Calculated properties

r2SCAN gives Al₂Zn₁₀Ca (Fmmm) a net magnetic moment μ of 0.00 μB per atom.
r2SCAN gives GaZn₃Pt₄Ca₂ (P4̄m2) a reflectivity for light of wavelength 450 nm of 56 %, a reflectivity for light of wavelength 550 nm of 65 %, a reflectivity for light of wavelength 633 nm of 66 % and a reflectivity for light of wavelength 650 nm of 67 %.
r²SCAN+U shifted to the HSE06 gap gives ZnNiO₅As (Pnma) a calculated absorption edge offset above Eg of 0.43 eV, an E_onset (direct absorption, α = 10/μm) of 2.75 eV, an α_dir(589 nm) of 0.091 per μm and an ideal solar conversion efficiency of a 0.5 micron thick PV cell without phonon-assisted absorption of 13.8 %.
r²SCAN+rVV10 predicts that PaOTeBr (R3m) has an energy per unit area required to peel a layer from the bulk of 18.1 meV Å⁻², an exfoliation energy E_exf of 59 meV per atom and a monolayer IP of 5.45 eV.
TASK predicts that neutral Sn on the In site in MoSnIn₂O₈ (Cmmm) (24-atom cell) has a net spin magnetic moment per cell of 1 μ_B and a largest atomic spin magnetic moment of 0.749 μ_B.
r²SCAN+rVV10 gives NbMoSe4 (P-6m2) a niobium electric field gradient (Vzz) of -7.64 ×10²¹ V/m², a Nb-site field-gradient asymmetry parameter of 0.03, a Nb quadrupolar coupling magnitude of 59.1 MHz, a maximum niobium nuclear quadrupole resonance (NQR) frequency of 9.85 MHz, a molybdenum electric field gradient (Vzz) of -8.10 ×10²¹ V/m² and a Mo-site field-gradient asymmetry parameter of 0.00.
r2SCAN gives In₂MgSc (Cmcm) a heat of formation of -0.38 eV per atom.
HSE06+SOC gives holes in BaZnOTe (P63mc) a thermopower at 900 K for a doping level of 1e+18 cm⁻³ of 556 μV K⁻¹, a thermopower at 900 K for a doping level of 1e+19 cm⁻³ of 359 μV K⁻¹, a thermopower at 900 K for a doping level of 1e+20 cm⁻³ of 179 μV K⁻¹ and a thermopower at 900 K for a doping level of 1e+21 cm⁻³ of 69 μV K⁻¹.